Within HSE06 + spin-orbit coupling, monoclinic SnZnAg2Te3S [Cm] is found to have an electron effective mass of 0.12 m_e.
triclinic C4H5N3O5 [P-1] (-1.2% biaxial strain in the (001) plane) was studied in rVV10 (remark: doubtful), where its electron effective mass equals 5.02 m_e.
Within DFT (r2SCAN), monoclinic BiLaLiNaSe4 [Pm] (2 + 2 superlattice) (remark: doubtful) is found to have an electron effective mass of 0.35 m_e.
orthorhombic In4P3Sb [Pmm2] was studied in MGGAC, where its electron effective mass equals 0.11 m_e.
Within r2SCAN+rVV10, Mo4Se5Te3 [P3m1] is found to have an electron effective mass of 0.67 m_e.
cubic PbHfO3 [Pm-3m] was studied in DFT (r2SCAN), where its electron effective mass equals 0.30 m_e.
Within TASK, monoclinic Si2H7NS [Cc] is found to have an electron effective mass of 0.75 m_e.
AlVO4 [F-43m] was studied in DFT (r2SCAN), where its electron effective mass equals 3.40 m_e.
rhombohedral RuAg2TlCl6 [R-3] was studied in r2SCAN+rVV10, where its electron effective mass equals 7.00 m_e.
tetragonal Ta2NdRbO7 [P4/mmm] was studied in DFT (r2SCAN), where its electron effective mass equals 0.52 m_e.
orthorhombic NiRb4SbCl12 [Cmmm] was studied in r2SCAN+U+rVV10, where its electron effective mass equals 5.60 m_e.
trigonal BaTlNaCl6 [P312] was studied in r2SCAN+rVV10, where its electron effective mass equals 1.00 m_e.
monoclinic Cd3K2Ge2S8 [C2] was studied in r2SCAN+rVV10, where its electron effective mass equals 0.31 m_e.
triclinic C14H20N2O10 [P-1] was studied in r2SCAN+rVV10, where its electron effective mass equals 8.40 m_e.
Within r2SCAN+U, Fe3O4 [Cmcm] is found to have an electron effective mass of 12.00 m_e.
monoclinic NbTaS4 [Pm] was studied in r2SCAN+rVV10, where its electron effective mass equals 2.10 m_e.
Within r2SCAN+rVV10, rhombohedral SmNa3Br6 [R-3] is found to have an electron effective mass of 4.50 m_e.
hexagonal BiK2Rb [P-6m2] was studied in r2SCAN+rVV10, where its electron effective mass equals 0.12 m_e.
triclinic Pb4H6Cl10Si4 [P-1] was studied in HLE17 (remark: doubtful), where its electron effective mass equals 2.54 m_e.
monoclinic Zn2AgCu3Si2S8 [C2] was studied in DFT (PBEsol), where its electron effective mass equals 0.20 m_e.
Within r2SCAN+rVV10, La12Mn3Al4Se28 [P1] is found to have an electron effective mass of 6.90 m_e.
Within DFT (r2SCAN), orthorhombic TcPbO4Cl [Pmn21] is found to have an electron effective mass of 4.60 m_e.
Within DFT (PBEsol), rhombohedral LaCsS2 [R-3m] is found to have an electron effective mass of 0.55 m_e.
monoclinic Mo2Ag2O7 was studied in DFT (r2SCAN), where its electron effective mass equals 6.90 m_e.